{"compound": "Ni4Ge3As9", "space_group": "Cm", "method": "DFT-PBE", "unit cell volume (32 atoms) [Å³]": 584.6, "volume per atom [Å³]": 18.27}
{"compound": "huntite-type GdCr3(BO3)4", "method": "DFT-r2SCAN", "cell volume (hexagonal axes, Z = 3) [Å³]": 584.4, "volume per atom [Å³]": 9.740}
{"compound": "rhombohedral Ru3Se8", "space_group": "R-3", "method": "DFT-r2SCAN", "volume of the conventional unit cell (hexagonal axes, 33 atoms) [Å³]": 653.1, "volume per atom [Å³]": 19.79}
{"compound": "tetragonal Cu2TlSe2", "space_group": "I4/mmm", "method": "DFT-r2SCAN", "volume of the unit cell [Å³]": 212.6, "number of formula units Z": 2, "volume per atom [Å³]": 21.26}
{"compound": "trigonal Fr2TiH6", "space_group": "P-3m1", "method": "PET-MAD-S 1.6+D3(BJ) (machine-learned potential)", "unit cell volume [Å³]": 171.2, "number of formula units Z": 1}
{"compound": "BaMn4O7", "space_group": "P63/m", "method": "SevenNet-0 (machine-learned potential)", "remark": "not the ground state", "conventional cell volume [Å³]": 335.8, "number of formula units Z": 2, "volume per atom [Å³]": 13.99}
{"compound": "monoclinic ZnCdBi4Se8", "space_group": "C2", "method": "DFT-PBEsol", "unit cell volume [Å³]": 777.1, "number of formula units Z": 2, "volume per atom [Å³]": 27.75}
{"compound": "tetragonal Y3Ru2In", "space_group": "P4/mmm", "method": "HISS", "cell volume [Å³]": 130.6, "number of atoms in the cell": 6}
{"compound": "MgSc2C", "space_group": "R-3m", "method": "optB86b-vdW", "cell volume V (hexagonal axes) [Å³]": 227.6, "number of atoms in the cell": 12}
{"compound": "LiNbO3-type ZnSnO3", "method": "DFT-PBEsol", "cell volume V (hexagonal axes, 30 atoms) [Å³]": 337.0, "volume per atom [Å³]": 11.23}
{"compound": "tetragonal TaSb", "space_group": "P4/nmm", "method": "r²SCAN+rVV10", "conventional cell volume [Å³]": 82.24, "number of formula units Z": 2}
{"compound": "cubic Sr4H7F", "space_group": "P-43m", "method": "PBE+D3(BJ)", "volume of the unit cell [Å³]": 196.9, "number of formula units Z": 1, "volume per atom [Å³]": 16.41}
{"compound": "cubic Rh7Zn", "space_group": "Fm-3m", "method": "BLYP", "unit-cell volume [Å³]": 474.0, "number of formula units Z": 4}
{"compound": "C8H7ClO2Ru", "space_group": "P-1", "method": "rVV10", "remark": "doubtful: the cell isn't fully relaxed", "unit-cell volume (38 atoms) [Å³]": 437.5}
{"compound": "orthorhombic Ag8Au2Sn2Bi3Sb", "space_group": "Fmm2", "method": "DFT-PBEsol", "conventional cell volume [Å³]": 1322, "number of atoms in the cell": 64}
{"compound": "tetragonal Sc2Se", "space_group": "I4/mmm", "method": "DFT-PBEsol", "conventional cell volume (Z = 4) [Å³]": 225.0}
{"compound": "trigonal NbSn3S8", "space_group": "P-3m1", "method": "rVV10", "cell volume V (12 atoms) [Å³]": 278.4, "volume per atom [Å³]": 23.20}
{"compound": "orthorhombic NaIn2Br3", "space_group": "Immm", "method": "DFT-HSE06", "unit cell volume (12 atoms) [Å³]": 408.1}
{"compound": "Pd3PtS4", "space_group": "Fmmm", "method": "DFT-r2SCAN", "cell volume V (Z = 4) [Å³]": 601.6}
{"compound": "monoclinic FeZrF7", "space_group": "C2/m", "method": "r²SCAN+U+rVV10", "volume of the unit cell [Å³]": 1813, "number of formula units Z": 16}
{"compound": "monoclinic Ca4VCr2O10", "space_group": "Cm", "method": "PBE+U", "unit cell volume (Z = 2) [Å³]": 401.2}
{"compound": "CO2 phase III", "method": "rev-vdW-DF2", "conventional cell volume (12 atoms) [Å³]": 178.2}
{"compound": "RhNiCuIn", "space_group": "F-43m", "method": "DFT-HSE06", "unit-cell volume (16 atoms) [Å³]": 222.9, "volume per atom [Å³]": 13.93}
{"compound": "CdNi7C32O32", "space_group": "R3", "method": "r²SCAN+rVV10", "cell volume V (hexagonal axes, 216 atoms) [Å³]": 3560}
{"compound": "tetragonal BaAu2GaGe", "space_group": "I-4m2", "method": "PBEsol+D3(BJ)", "cell volume [Å³]": 217.6, "number of formula units Z": 2, "volume per atom [Å³]": 21.76}
{"compound": "CaMgO2", "space_group": "P4/mmm", "method": "DFT-PBE", "unit cell volume (4 atoms) [Å³]": 48.66}
{"compound": "monoclinic Mg2Zn4Se5Te", "space_group": "Cm", "method": "DFT-PBEsol", "conventional cell volume (24 atoms) [Å³]": 589.5}
{"compound": "Pd3PtSe4S4", "space_group": "P-1", "method": "DFT-PBEsol", "cell volume (Z = 1) [Å³]": 247.5}
{"compound": "tetragonal ScZrTi2As2", "space_group": "I4mm", "method": "DFT-r2SCAN", "cell volume [Å³]": 212.8, "number of formula units Z": 2, "volume per atom [Å³]": 17.73}
{"compound": "CsCl-type TiFe", "method": "PET-OMATPES (a learned potential that was trained on r²SCAN), at its own relaxed structure and not DFT's", "unit cell volume (Z = 1) [Å³]": 25.40, "volume per atom [Å³]": 12.70}
{"compound": "tetragonal BaAu2In2", "space_group": "I4/mmm", "method": "DFT-r2SCAN", "unit cell volume [Å³]": 262.5, "number of formula units Z": 2}
{"compound": "tetragonal K2GeI6", "space_group": "I4/m", "method": "DFT-PBEsol", "cell volume [Å³]": 669.1, "number of formula units Z": 2}